Simulation summary

At the SCAN+rVV10 level, PdAuNiSn (P3m1) (in the InAuNiSn lattice) shows a calculated band-gap energy of 0.00 eV.

At the r²SCAN with HSE06 band edges level, a Se-on-Si antisite (Se_Si) in Cu2SiSe3 (Cc) (in the growth environment that most promotes this defect) shows a formation energy (charge -2, Fermi level at VBM) of 4.59 eV.

At the r²SCAN level, La3Pt2P4 (C2/m) shows a ρλ product along the least favorable axis of 32.2 ×10⁻¹⁶ Ω m².

According to HSE06 with spin-orbit coupling where it matters, at 300 K, Si6As8Se3 (P31m) has a HSE06 electron DOS mass of 2.51 mₑ.

According to r²SCAN+SOC, Rb2Cd2InCl7 (I4/mmm) has a spin splitting of the valence band of 0.00 meV, a VB spin-splitting coefficient α of 0.00 eV Å, a conduction-band spin splitting of 0.00 meV and a SOC-induced spin-splitting parameter α (conduction band) of 0.00 eV Å.

At the r²SCAN level, NaLiMgTe2 (I-4m2) shows an electron band mass of 0.21 mₑ.

At the r²SCAN level, Mg3BiN (C2/m) shows a DOS at the Fermi level (SOC included) of 0.20 per eV per atom.

At the r²SCAN level, TaNb2AlB8 (P6/mmm) shows a ρλ product along the least favorable axis of 17.3 ×10⁻¹⁶ Ω m².

According to r²SCAN+rVV10, amorphous Ti50Al20Te30 oxide (remark: a learned potential made the glass; this method failed its lab check; its conductivities tend to be low) has a 100 K thermal conductivity by the Allen-Feldman (AF) method of 0.396 W m⁻¹ K⁻¹, a 150 K thermal conductivity by the Allen-Feldman (AF) method of 0.564 W m⁻¹ K⁻¹, a 200 K thermal conductivity by the Allen-Feldman (AF) method of 0.688 W m⁻¹ K⁻¹, a 250 K thermal conductivity by the Allen-Feldman (AF) method of 0.778 W m⁻¹ K⁻¹, a 400 K thermal conductivity by the Allen-Feldman (AF) method of 0.930 W m⁻¹ K⁻¹ and a 500 K thermal conductivity by the Allen-Feldman (AF) method of 0.979 W m⁻¹ K⁻¹.

According to PET-MAD-S 1.6 (machine-learned potential), AuPd2In3 (P4/mmm) has an atomic volume of 18.3 A^3/atom.

At the r²SCAN level, Nd3CuSiS7 (P63) (at 300 K) shows an a-axis κ_ph within one 100 nm crystallite of 1.4 W m⁻¹ K⁻¹, a κ_L ∥ b (within one 100 nm grain) of 1.4 W m⁻¹ K⁻¹ and a c-axis lattice thermal conductivity of a single 100 nm grain of 2.2 W m⁻¹ K⁻¹.

At the LDA level, Bi2N (I41/amd) shows an E_f of 0.55 eV/atom.

According to r²SCAN with HSE06 band edges, the HfSi/AlGaAs2(001) interface (remark: this method failed a lab check: a barrier's change between two contacts on one III–V crystal; this method failed a lab check: a barrier's change between two nitrides or other such compounds on Si or Ge) has a barrier height Φ_Bn of 0.98 eV and a barrier height Φ_Bp of 0.76 eV.

At the r²SCAN+rVV10 level, CuInXeBr4 (P-3) shows a ρ of 4.79 g/cm3, an energy relative to competing phases of 21 meV per atom and an E_coh per atom of 2.50 eV/atom.

At the r²SCAN+U level, dwornikite (NiSO4·H2O) (temperature: 300 K) shows a volumetric specific heat at constant volume of 2.42 MJ/(m³ K).

At the HSE level, scheelite-type silver periodate shows a clamped-ion dielectric permittivity ε(∞) of 4.03, an optical index n of 2.01, an optical anisotropy Δn of 0.007, a sub-bandgap reflectance of 0.112 and an electronic polarizability α_e of 10.2 Å³ per formula unit.